DFT results

[PBEsol] Ta2NbCN2 (Imm2): min. optical phonon freq. at Γ (imag. as negative) = 133.2 cm-1, electron-phonon coupling constant λ = 0.320, electronic mean free path at T = 300 K = 8.988 nm
[rigid-ion Morse (force field)] SnGeO4 (Pmmm), +4.5% uniaxial strain along [100], other dimensions held: min. optical phonon freq. at Γ (imag. as negative) = -79.07 cm-1